Formula; Symmetry; System; Functional; Remark; Result
Gd2Zn(SO4)2(TeO3)2; P-1; -; r²SCAN; -; "Gd-projected spin moment magnitude from a calculation with spin-orbit coupling 6.84 μ_B; total spin magnetization with SOC 13.94 μB per formula unit"
cesium lead fluoride; R3c; -; r²SCAN; -; "phonon frequency ω of the mode with the highest Raman intensity 159 1/cm; % of total integrated Raman intensity in the dominant peak 20; differential Raman cross section per unit volume of the strongest line 69 ×10⁻⁹ per cm per sr; total Raman scattering efficiency S 340 ×10⁻⁹ per cm per sr; orientationally averaged clamped-ion permittivity 2.78"
HgMn3I8; R-3m; -; r2SCAN+U+rVV10; -; computed E_g 1.07 eV
Zr5AlPb2; I4/mcm; -; r²SCAN; -; magnetic moment per atom 0.09 μB per atom
In2ZrBr2Cl4; C2/m; -; r2SCAN+rVV10; -; "main component V_zz of the EFG tensor at Cl 2.95 ×10²¹ V/m²; EFG asymmetry parameter η at the Cl site 0.14; size of the Cl NMR quadrupolar coupling C_Q 5.82 MHz; highest NQR transition frequency for Cl 2.92 MHz"
Ca2CuZn4Si3; P-4m2; -; r²SCAN; -; "electron occupation of the 3d subshell per copper atom 9.8; occupied Cu 3d band centre relative to E_F -3.00 eV; electron occupation of the 3d subshell per zinc atom 9.9; occupied Zn 3d band centre relative to E_F -7.79 eV; electron occupation of the 3p subshell per silicon atom 4.1; occupied Si 3p band centre relative to E_F -3.03 eV"
LiFeMo2O8; P-1; -; HSE06; -; computed E_g 3.79 eV
barium cobalt niobate; P-3m1; -; r2SCAN+U; -; hole effective mass in the ab plane 4.7 m_e
Sr3LaP3; P213; (110) surface plane, outermost layer P, subsurface SrLaP2; r2SCAN+rVV10; -; "E_SS − E_V (filled surface states) 0.36 eV; surface LUMO depth below the bulk conduction band minimum 0.60 eV; average surface stress (f_xx + f_yy)/2 (positive in tension) -0.6 N/m"
C10H7F2N3O; P-1; -; r2SCAN+rVV10; -; "electron occupation of the 2p subshell per carbon atom 2.6; centroid of the occupied C 2p PDOS (E_VBM = 0) -4.89 eV; electron occupation of the 1s subshell per hydrogen atom 0.7; centroid of the occupied H 1s PDOS (E_VBM = 0) -5.70 eV; electron occupation of the 2p subshell per oxygen atom 4.6; centroid of the occupied O 2p PDOS (E_VBM = 0) -3.01 eV"
TlPbIrO4; Imma; -; r²SCAN; -; "electron occupation of the 6s subshell per thallium atom 1.7; occupied Tl 6s band centre relative to E_F -4.23 eV; electron occupation of the 6p subshell per thallium atom 0.7; occupied Tl 6p band centre relative to E_F -3.88 eV; electron occupation of the 6s subshell per lead atom 1.6; occupied Pb 6s band centre relative to E_F -6.92 eV"
Si0.625Ge0.375/Ge on Ge(110); -; -; HSE06 + SOC; -; "conduction band step from Si0.625Ge0.375 to Ge 0.226 eV; valence band step from Ge to Si0.625Ge0.375 -0.377 eV; computed band gap of Si0.625Ge0.375 0.867 eV; computed band gap of Ge 0.716 eV"
BaMg3In3; Pmmn; -; r²SCAN; -; "average Bader volume of Ba 30.1 Å3; average Bader volume of Mg 9.3 Å3; average Bader volume of In 44.5 Å3"
ZnTiN2; Pna21; -; r²SCAN; -; energy separation between the two highest valence bands 0.00 eV
TiNbMoN3; R3c; -; r²SCAN; -; formation enthalpy -1.13 eV/atom
film of hexagonal carbon(0001) on rubidium hydride (100); -; -; r2SCAN+rVV10; this method failed a lab check: work of separation; interfacial work of separation 0.24 J m⁻²
amorphous Ge46S54; -; -; r2SCAN+rVV10; a learned potential made the glass; "dens. 3.470 g/cm³; E-modulus 31.266 GPa; average coordination number 2.880; bond length (mean) 2.318 Å; ΔE_f -0.200 eV/atom"
LaRh2Ga9; P6/mmm; -; r²SCAN; -; "Drude plasma frequency 2.59 eV; v_F,rms 3.19 ×10⁵ m/s; product of electrical resistivity ρ and carrier mean free path λ 28.2 ×10⁻¹⁶ Ω m²; minimum plasma frequency 2.50 eV; largest principal plasma frequency 2.76 eV; ρλ product along the best axis 27.3 ×10⁻¹⁶ Ω m²"
SrSbO2Cl; Cmcm; -; r²SCAN; -; "average Bader volume of Sr 17.5 Å3; average Bader volume of Sb 18.8 Å3; average Bader volume of O 14.1 Å3; average Bader volume of Cl 29.5 Å3"
Y3Ni4Si4; Immm; -; r²SCAN; -; "absorptive part of the interband relative permittivity at 0.5 eV 85; absorptive part of the interband relative permittivity at 0.75 eV 54; absorptive part of the interband relative permittivity at 1 eV 24; absorptive part of the interband relative permittivity at 1.25 eV 18; absorptive part of the interband relative permittivity at 1.5 eV 12; absorptive part of the interband relative permittivity at 2 eV 12"
Cs5N2I4; P2/m; -; r2SCAN+rVV10 shifted to the HSE06 gap; -; "static index of refraction (electronic only) 1.75; optical permittivity ε_opt 3.08; refractive index at 589 nm 1.81; zero-frequency electronic birefringence Δn(0) 0.071"
PdPt3Au; C2/m; -; r²SCAN; -; average interband ε₂ between 800 and 2500 nm 82
Ce2SiBr2; R-3m; -; r2SCAN+rVV10; -; "in-plane electron effective mass m*_ab 0.36 m_e; conduction-band effective mass along c 43 m_e"
Sr4GeN4; C2/c; -; r²SCAN; -; "mean Sr on-site force constant 114 N/m; mean Ge on-site force constant 341 N/m; mean N on-site force constant 151 N/m"